DFT results

CoCu [P-6m2, No. 187]; optB86b-vdW; unit-cell volume (2 atoms): 22.33 Å³
In3PSb2 [I-4m2]; WC; conventional cell volume: 372.8 Å³; number of atoms in the cell: 12
platinum(IV) sulfide (PtS2) [P-3m1, No. 164]; PBE+D3(BJ); volume of the conventional unit cell: 51.90 Å³; number of atoms in the cell: 3; volume per atom: 17.30 Å³
Bi2BrClO4Sr2 [Pm, No. 6]; DFT-r2SCAN; unit cell volume: 226.7 Å³; number of formula units Z: 1; volume per atom: 22.67 Å³
Lu2O7Pb2 [Fd-3m, No. 227]; DFT-PBE; unit cell volume: 1218 Å³; number of formula units Z: 8
AlCo3NiSi3 [P1, No. 1]; DFT-r2SCAN; unit cell volume (8 atoms): 86.96 Å³; volume per atom: 10.87 Å³
C6H14Cl4CoP2 [P21/c]; HSE06+D3; conventional cell volume (Z = 4): 1267 Å³; volume per atom: 11.73 Å³
ZrTiN2 [C2]; PET-MAD-S 1.6 (machine-learned potential); unit-cell volume: 349.6 Å³; number of atoms in the cell: 32
PbRh2Sn3 [Fmm2, No. 42]; r2SCAN-L; unit cell volume (24 atoms): 497.5 Å³
ordered RuGe0.75Si0.25 [R3, No. 146]; DFT-PBE; unit cell volume (hexagonal axes, 24 atoms): 343.4 Å³
Al2Ir2MnNiZr2 [Fmm2, No. 42]; MACE-MPA-0 (machine-learned potential); unit cell volume: 981.0 Å³; number of formula units Z: 8
MgZnSiGeO6 [R3]; rigid-ion Morse (force field); unit cell volume (hexagonal axes): 284.3 Å³; number of formula units Z: 3
Ag3V [I4/mmm, No. 139]; DFT-PBEsol (remark: not the ground state); conventional cell volume: 130.2 Å³; number of formula units Z: 2
Ge6MoSi2Ti2W [C2, No. 5]; DFT-HSE06; unit cell volume: 358.1 Å³; number of formula units Z: 2
Ni6InSn [P4/mmm]; BLYP; unit cell volume (8 atoms): 110.7 Å³; volume per atom: 13.84 Å³
dipotassium ditelluride (KTe) [P6_3/mmc, No. 194]; r2SCAN+rVV10; cell volume (8 atoms): 324.9 Å³
AsFePt5 [P4/mmm, No. 123]; DFT-r2SCAN; unit cell volume: 109.4 Å³; number of formula units Z: 1; volume per atom: 15.63 Å³
B3 magnesia; PET-OMat-S (machine-learned potential); unit cell volume: 98.31 Å³; number of atoms in the cell: 8; volume per atom: 12.29 Å³
WO3 [Pm-3m]; WC; conventional cell volume (4 atoms): 55.27 Å³
C2CsCu [P4_2/mmc, No. 131]; SevenNet-l3i5+D3(BJ) (machine-learned potential); volume of the unit cell: 222.7 Å³; number of formula units Z: 2
Cs2ZnSn3Se8 [P212121]; BEEF-vdW; unit cell volume (Z = 4): 2074 Å³
LuMgNO [Pmma, No. 51]; r2SCAN+D4; unit cell volume: 107.8 Å³; number of atoms in the cell: 8; volume per atom: 13.47 Å³
Hf2GaB6 [P6/mmm]; DFT-HSE06; volume of the conventional unit cell (9 atoms): 87.44 Å³
ScPtCd2 [Cmcm]; DFT-r2SCAN; unit cell volume (16 atoms): 319.5 Å³
B2 ScPt [Pm-3m]; revPBE; unit-cell volume (2 atoms): 36.68 Å³; volume per atom: 18.34 Å³
Co4Ni [Immm]; DFT-PBEsol; unit cell volume (10 atoms): 104.0 Å³
Ru2YZn3 [P6/mmm, No. 191]; DFT-r2SCAN; volume of the conventional unit cell: 98.34 Å³; number of atoms in the cell: 6
As8Ca3Fe8La [P4/mmm, No. 123]; DFT-r2SCAN; cell volume: 373.2 Å³; number of formula units Z: 1; volume per atom: 18.66 Å³
SiSn [Cm]; DFT-PBEsol; cell volume V: 641.8 Å³; number of formula units Z: 12
double perovskite Ca2CrO6Ta; DFT-HSE06; volume of the conventional unit cell: 229.0 Å³; number of atoms in the cell: 20
AlIr2V [Fm-3m, No. 225]; PET-OMat-S (machine-learned potential); unit cell volume (16 atoms): 225.5 Å³
CSn3Ta [Pm-3m, No. 221]; LDA+SOC; volume of the unit cell: 94.73 Å³; number of formula units Z: 1